Simulation summary

r2SCAN+U run on NiInO3 (nickel indium oxide) (R3c, No. 161) finished: volume of the unit cell (hexagonal axes, Z = 6) = 318.9 Å³, volume per atom = 10.63 Å³
r2SCAN0 run on cesium hexafluorophosphate (Fm-3m, No. 225) finished: volume of the unit cell (32 atoms) = 780.2 Å³, volume per atom = 24.38 Å³
HSEsol run on Nb-Mo-Ru-Cu compound Nb3Mo3RuCu (Pmm2, No. 25) finished: volume of the unit cell = 122.7 Å³, number of formula units Z = 1
PBEsol run on PbCdTe2 (P4/mmm) finished: volume of the unit cell (Z = 2) = 223.3 Å³, volume per atom = 27.91 Å³
PBE run on K2Ga6Ge (P6/m) finished: volume of the unit cell (Z = 1) = 302.4 Å³, volume per atom = 33.60 Å³
r2SCAN+U run on Cu(PF6)F (Imma) finished: volume of the unit cell (Z = 4) = 465.1 Å³
r2SCAN run on BeGa2O4 (beryllium gallium oxide) (R-3, No. 148) finished: volume of the unit cell (hexagonal axes) = 1400 Å³, number of atoms in the cell = 126
HSE06 run on Rh4AlGaSi4 (C2/m) finished: volume of the unit cell = 287.2 Å³, number of atoms in the cell = 20
MEAM (force field) run on Fe-Co compound Fe4Co (Fmmm, No. 69) finished: volume of the unit cell (Z = 4) = 232.0 Å³
MACE-MPA-0 (machine-learned potential) run on CaFeGe2O6 (C2/c, No. 15) finished: volume of the unit cell (Z = 4) = 508.1 Å³
PBEsol run on PbSn2ZnSe4 (lead tin zinc selenide) (P4mm, No. 99) finished: volume of the unit cell = 201.7 Å³, number of formula units Z = 1
PBEsol run on SnPb3Se2Te2 (C2/m, No. 12) finished: volume of the unit cell (16 atoms) = 483.8 Å³
r2SCAN run on huntite-type yttrium gallium borate finished: volume of the unit cell (hexagonal axes, Z = 3) = 576.6 Å³
r2SCAN run on BaSc(AsO4)2 (C2/m, No. 12) finished: volume of the unit cell = 373.0 Å³, number of atoms in the cell = 24
LDA run on Ba3In2O5F2 (I4/mmm, No. 139) finished: volume of the unit cell (24 atoms) = 386.2 Å³
r2SCAN run on Mg2SbSe (R-3m, No. 166) finished: volume of the unit cell (hexagonal axes) = 274.4 Å³, number of atoms in the cell = 12, volume per atom = 22.87 Å³